Cu2CdSnSeS3 (Cm), holes / r²SCAN with spin–orbit coupling (remark: The undoped crystal's own electrons and holes change the coefficient by 10 μV/K or more up to 10¹⁸ per cm³ at 300 K, up to 10¹⁹ at 600 K and up to 10²⁰ at 900 K, and the second set's often at heavier doping and lower temperature too. Those values, of which some even have their sign reversed, hang on the gap, and on giving electrons and holes the same relaxation time. r2SCAN usually makes a gap too narrow. HSE06 gives these bands a gap of 0.97 eV) / Seebeck coefficient (1e+18 cm⁻³ doping, 300 K) 528 uV/K / Seebeck coefficient (1e+19 cm⁻³ doping, 300 K) 405 uV/K / Seebeck coefficient (1e+20 cm⁻³ doping, 300 K) 217 uV/K / Seebeck coefficient (1e+21 cm⁻³ doping, 300 K) 71 uV/K